formula & space group & case & functional & remark & result \\
\hline
monoclinic Bi$_{2}$Ti$_{3}$O$_{9}$ & P2$_{1}$/m & - & r2SCANh & without LO-TO splitting & ω$_{max}$(Γ) 808 1/cm \\
hexagonal V$_{2}$W$_{3}$N$_{5}$ & P$\bar{6}$m2 & neutral vanadium-on-tungsten antisite defect (site 2 of 2), simulation box of 40 atoms & PBEsol+DMFT & - & largest persistent d-electron local moment in the paramagnet 0.448 Bohr magnetons; largest unscreened (instantaneous) d-shell local moment 1.830 Bohr magnetons \\
rutile germanium dioxide & - & complex of the hydrogen interstitial and a vacant oxygen site & HSE06 & - & M$_{tot}$ (q = +3) 0 Bohr magnetons \\
cubic silver hexafluoroantimonate (AgSbF$_{6}$) & Fm$\bar{3}$m & - & r2SCAN & has imaginary modes; without LO-TO splitting & ω$_{max}$(Γ) 626 1/cm \\
tetragonal SrCoAuP & P4/nmm & - & r2SCAN & - & D(E$_{F}$) with spin-orbit interaction 0.52 per eV per atom \\
rhombohedral FrTlI$_{2}$ & R$\bar{3}$m & - & r2SCAN & - & Γ-point frequency of the computational cell's topmost phonon branch 66.49 1/cm \\
hexagonal Zr$_{5}$CuSn$_{3}$ (0001) & P6$_{3}$/mcm & terminated by Zr$_{3}$Sn$_{3}$ over Zr$_{2}$Cu & r2SCAN & - & work function 4.10 eV \\
BaAgAl2Sn & I4mm & - & r2SCAN & - & average Bader charge of Ba 1.23 e; average Bader charge of Ag -1.52 e; average Bader charge of Al 0.85 e; average Bader charge of Sn -1.40 e \\
monoclinic La$_{4}$GePSe$_{2}$ & P2/m & - & r2SCAN+rVV10 & - & elastic modulus c$_{44}$ 57.3 GPa; elastic modulus c$_{55}$ 56.8 GPa; elastic modulus c$_{66}$ 43.5 GPa; elastic modulus c$_{15}$ -21.0 GPa; elastic modulus c$_{25}$ 20.9 GPa; elastic modulus c$_{35}$ 0.2 GPa \\
hexagonal TiMo$_{2}$SiC$_{2}$ & P6$_{3}$/mmc & - & HSE06 & - & calculated band gap 0.00 eV \\
rhombohedral rubidium niobate (RbNbO$_{3}$) & R3m & - & LDA & - & min. optical phonon freq. at Γ (imag. as negative) 160.8 1/cm \\
tetragonal Y$_{4}$Te$_{7}$ & P$\bar{4}$2m & - & r2SCAN+rVV10 & - & bulk elastic modulus 61 GPa \\